Computed values

FePd6Ni in P4/mmm
functional: MACE-MPA-0 (machine-learned potential)
cell volume V: 116.6 Å³
number of formula units Z: 1

Mg3WPt12 in P4/mmm
functional: DFT-r2SCAN
cell volume V: 243.3 Å³
number of formula units Z: 1
volume per atom: 15.21 Å³

Mg3Zn5O8 in P3m1
functional: PET-OMat-S (machine-learned potential)
cell volume V: 197.4 Å³
number of atoms in the cell: 16

C₆H₄F₄Br₂N₂ in P1̄, #2
functional: r2SCAN+D3(BJ)-ATM
cell volume V: 242.0 Å³
number of atoms in the cell: 18

MoAg in P2₁/m, #11
functional: DFT-r2SCAN
cell volume V: 65.87 Å³
number of atoms in the cell: 4

kamiokite (Fe₂Mo₃O₈)
functional: MS2
cell volume V: 287.3 Å³
number of atoms in the cell: 26

Ba4N2S in Fd-3m
functional: DFT-HSE06
cell volume V: 1739 Å³
number of atoms in the cell: 56

ordered In₀.₈Ga₀.₂P₀.₂As₀.₈ in I4mm, #107
functional: DFT (LDA)
cell volume V: 420.4 Å³
number of atoms in the cell: 20

Sr3SeTe2 in P-3m1
functional: DFT-r2SCAN
cell volume V (Z = 1): 212.4 Å³

LiMnTe₂ in P3₁21, #152
functional: DFT-r2SCAN
cell volume V (Z = 6): 571.0 Å³

Cs₁₂BiSb₃ in Pm3̄m, #221
functional: LAK
cell volume V (Z = 1): 820.4 Å³

Lu₃Zn₂F₁₃ in C2/m, #12
functional: DFT-PBE
cell volume V (Z = 2): 779.4 Å³

ordered IrAl₀.₅Ga₀.₅ in Fm3̄m, #225
functional: PET-OMat-S (machine-learned potential)
cell volume V (16 atoms): 223.8 Å³

PbGe₃ in P6̄m2, #187
functional: DFT-PBEsol
cell volume V (8 atoms): 215.9 Å³

BeGeN₂ in R3m, #160
functional: r2SCAN+rVV10
cell volume V (hexagonal axes, Z = 3): 112.1 Å³

ScTiNO₂ in I2₁2₁2₁, #24
functional: DFT-HSE06
cell volume V: 213.1 Å³
number of formula units Z: 4

GaBNP in Cmm2, #35
functional: rVV10
cell volume V (8 atoms): 134.7 Å³

GeI₃Cl in Pmn2₁, #31
functional: r2SCAN+rVV10
cell volume V (Z = 2): 423.1 Å³

BiTeI in P3m1, #156
functional: HSE06+D3
cell volume V: 106.7 Å³
number of atoms in the cell: 3

KMnZr2F11 in P-1
functional: PBE+U
cell volume V (Z = 1): 240.6 Å³

Co₂Ni in I4/mmm, #139
functional: MEAM (force field)
cell volume V: 66.08 Å³
number of formula units Z: 2

CaMgZnAs2 in P3m1
functional: r2SCAN+rVV10
cell volume V: 108.6 Å³
number of atoms in the cell: 5
volume per atom: 21.71 Å³

YCl₃ in C2/m, #12
functional: vdW-DF-cx
cell volume V (Z = 4): 482.8 Å³
volume per atom: 30.17 Å³

HfWZr2C4 in R-3m
functional: DFT-PBEsol
cell volume V (hexagonal axes): 284.9 Å³
number of atoms in the cell: 24
volume per atom: 11.87 Å³